Calculated properties

HSE12s predicts that SnCo2La5 (Fmmm) has a density of electronic states g(E) within roughly 0.4 eV on either side of the Fermi level of 0.819 states/eV per atom.
r2SCAN gives Sr2PdCu3Sb4 (P-4m2) an average Bader volume per Sr atom of 19.5 Å3, an average Bader volume per Pd atom of 22.0 Å3, an average Bader volume per Cu atom of 16.8 Å3 and an average Bader volume per Sb atom of 28.9 Å3.
r2SCAN+rVV10 gives luzonite-type Ga3InAs4 a high-frequency edge of the phonon DOS of 276 cm-1, a maximum longitudinal phonon frequency at the Gamma point of 276 cm-1, a phonon band centre of 172 cm-1, a Debye temperature ΘD based on the mean phonon frequency ⟨ω⟩ of 331 K, a widest phononic band gap of 0 cm-1 and a zero-point vibrational energy of 32.1 meV atom⁻¹.
r2SCAN + SOC predicts that holes in SnS (Cmc21) has a peak relaxation-time-normalized power factor at 300 K of 12 ×10¹⁰ W/(m K² s), a peak relaxation-time-normalized power factor at 600 K of 38 ×10¹⁰ W/(m K² s) and a peak relaxation-time-normalized power factor at 900 K of 66 ×10¹⁰ W/(m K² s).
r2SCAN+rVV10 predicts that Ti2SbSe6 (C2/m) has a reflectance trough wavelength of 510 nm and a dip reflectance of 27 %.
r2SCAN and HSE06 gives TiZrCuO5 (P212121) a high-frequency dielectric constant of 4.86, an ionic contribution to the dielectric constant of 16.8, a refractive index (RI) of 2.20, a linear birefringence of 0.129, an optical reflectivity at photon energies below Eg of 0.141 and an αel of 11.9 Å³ per formula unit.
PBEsol predicts that CaLi2Na2P2 (R-3m) has a static dielectric constant ε0 of 15.9.
r2SCAN+U predicts that InV3O8 (P1) has a magnetization M of 0.17 μ_B/atom.